According to r²SCAN, orthorhombic Hf$_3$GaGd$_2$N$_3$ (space group Cmcm) has a conventional cell volume (36 atoms) of 574.6 Å³.

At the r²SCAN level, delta-chromium shows a conventional cell volume of 91.68 Å³, a number of atoms in the cell of 8 and a volume per atom of 11.46 Å³.

At the r²SCAN-L level, trigonal Zr$_2$S (space group P$\bar{3}$m1) shows a conventional cell volume (Z = 1) of 60.99 Å³ and a volume per atom of 20.33 Å³.

According to GGA-PBEsol, TiNbAl2 (space group P4/mmm) has a conventional cell volume of 63.97 Å³ and a number of formula units Z of 1.

At the r²SCAN+rVV10 level, monoclinic C$_{10}$H$_{10}$F$_6$ClN$_2$P (space group C2/m) shows a conventional cell volume of 668.5 Å³ and a number of atoms in the cell of 60.

According to GGA-PBEsol, tetragonal HfYGe (space group I4/mmm) has a conventional cell volume of 262.2 Å³ and a number of atoms in the cell of 12.

According to GGA-PBEsol, orthorhombic Si$_3$N$_2$O$_3$ (space group Cmcm) has a conventional cell volume (Z = 4) of 282.7 Å³.

At the PET-OMat-S (machine-learned potential) level, trigonal GeSi$_2$ (space group P3m1) shows a conventional cell volume of 128.4 Å³ and a number of atoms in the cell of 6.

According to r²SCAN, TaVSi (space group P-62m) has a conventional cell volume of 132.0 Å³ and a number of formula units Z of 3.

According to r²SCAN, monoclinic W$_2$Ba$_2$N$_5$ (space group P2$_1$/c) has a conventional cell volume of 334.1 Å³, a number of atoms in the cell of 18 and a volume per atom of 18.56 Å³.

At the PBE+D3 level, calcite-type magnesium carbonate shows a conventional cell volume (hexagonal axes, Z = 6) of 282.9 Å³.

At the r²SCAN+U level, cubic Co$_2$Bi$_2$O$_7$ (space group Fd$\bar{3}$m) shows a conventional cell volume of 985.6 Å³, a number of atoms in the cell of 88 and a volume per atom of 11.20 Å³.

At the PET-OMat-S (machine-learned potential) level, monoclinic In$_4$Fe$_3$ (space group C2/m) shows a conventional cell volume (14 atoms) of 273.4 Å³.

According to r²SCAN, hexagonal NbHf$_2$N$_3$ (space group P$\bar{6}$m2) has a conventional cell volume of 68.40 Å³, a number of atoms in the cell of 6 and a volume per atom of 11.40 Å³.

According to GGA-PBE, AlGaIn2S6 (space group P-6m2, hexagonal) has a conventional cell volume of 214.5 Å³ and a number of formula units Z of 1.

According to PET-OMat-S (machine-learned potential), trigonal In$_6$PAs$_3$Sb$_2$ (space group P3m1) has a conventional cell volume (Z = 1) of 376.7 Å³.

At the GGA-PBEsol level, CaLi2As2 (space group P-3m1) shows a conventional cell volume of 102.2 Å³ and a number of formula units Z of 1.

At the r²SCAN+U level, FeF3 (space group P6/mmm) shows a conventional cell volume (Z = 3) of 186.6 Å³ and a volume per atom of 15.55 Å³.

At the TM level, tetragonal Al$_3$Co$_2$ (space group I4/mmm) shows a conventional cell volume (Z = 2) of 120.4 Å³.

At the HSE06+D3 level, orthorhombic N$_2$Se$_2$SCl (space group Pbca) shows a conventional cell volume of 979.2 Å³ and a number of formula units Z of 8.

At the r²SCAN level, monoclinic V$_3$Ti$_3$ScMgN$_8$ (space group Cm) shows a conventional cell volume (Z = 2) of 305.3 Å³ and a volume per atom of 9.540 Å³.

According to r²SCAN+rVV10, Ce2SeCl2F2 (space group R-3m) has a conventional cell volume (hexagonal axes, Z = 3) of 462.6 Å³.

According to r²SCAN, LiTaSi2N4 (space group P63/mmc) has a conventional cell volume of 156.8 Å³ and a number of formula units Z of 2.

According to r²SCAN, tetragonal AuNb$_2$ (space group I4/mmm) has a conventional cell volume (6 atoms) of 105.8 Å³.